DFT results

With r2SCAN+U, we obtain for SrTiF5 (No. 14) an average Bader volume per Sr atom of 16.5 Å³, an average Bader volume per Ti atom of 8.2 Å³ and an average Bader volume per F atom of 14.3 Å³.